DFT results

AgHfZn in #129 by PET-MAD-S 1.6 (machine-learned potential) => cell volume V (6 atoms) 106.5 Å³
Ga₂N₂Nb₃Ta₃ in #8 by DFT-HSE06 => volume of the conventional unit cell 285.7 Å³, number of atoms in the cell 20
AuRa in #62 by DFT-r2SCAN => unit cell volume 289.4 Å³, number of atoms in the cell 8, volume per atom 36.17 Å³
Al₂Pd₅Pt in #55 by DFT-r2SCAN => unit cell volume 232.6 Å³, number of formula units Z 2
Au₄BaSi₄Sr₃ in #12 by DFT (LDA) => conventional cell volume 575.6 Å³, number of formula units Z 2
RbK2LaBr6 in R3 by DFT-r2SCAN => unit-cell volume (hexagonal axes, 30 atoms) 1253 Å³
AlC₂Mo₂Ti MAX phase by HISS => cell volume V (12 atoms) 140.9 Å³
Ir₃PtSn₈ in #221 by MACE-MPA-0 (machine-learned potential) => unit cell volume (Z = 1) 265.9 Å³
Cr₃O₅ in #15 by DFT-HSE06 => unit-cell volume 312.3 Å³, number of atoms in the cell 32
AuCaGaPd in #160 by DFT-r2SCAN => unit cell volume (hexagonal axes, Z = 3) 249.5 Å³
Al₄CoPtRu₂ in #65 by DFT-r2SCAN => unit cell volume (16 atoms) 209.4 Å³, volume per atom 13.09 Å³
CoNb₂Ru₅Ta₂ in #12 by DFT-PBEsol (remark: doubtful: it relaxed to a cell whose proportions differ from the given one's by over 8%) => unit-cell volume 295.5 Å³, number of formula units Z 2
Cd₇MgO₈ in #225 by DFT-HSE06 => unit-cell volume 807.7 Å³, number of formula units Z 4
Na₃Nd₂PmTe₆ in #12 by r2SCAN+rVV10 => unit cell volume 784.6 Å³, number of formula units Z 2
LuPb in #141 by DFT (LDA) => cell volume (Z = 4) 198.2 Å³
Mo₅Nb₃ in #5 by HSEsol => unit cell volume (Z = 2) 253.9 Å³, volume per atom 15.87 Å³
TbPd2Si2 in I4/mmm by DFT-PBE => conventional cell volume 172.8 Å³, number of atoms in the cell 10
Al₆SrZn₄ in #187 by DFT-HSE06 => cell volume V (Z = 1) 202.0 Å³
B₂Fe₂In in #65 by DFT-PBEsol => conventional cell volume (Z = 2) 101.2 Å³
AuCsI₂ in #194 by HSE06+D3 => volume of the unit cell (Z = 2) 323.8 Å³, volume per atom 40.47 Å³
BaPdSn₂ in #166 by DFT-PBEsol => volume of the conventional unit cell (hexagonal axes) 332.0 Å³, number of atoms in the cell 12, volume per atom 27.67 Å³
HfS₈Sn₂Zr in #10 by r2SCAN+D3(BJ) => unit cell volume 274.6 Å³, number of formula units Z 1
S₄WZr in #10 by optB88-vdW => volume of the unit cell (Z = 1) 119.6 Å³, volume per atom 19.94 Å³
Ge₃V₅ in #140 by HSEsol => cell volume 438.1 Å³, number of formula units Z 4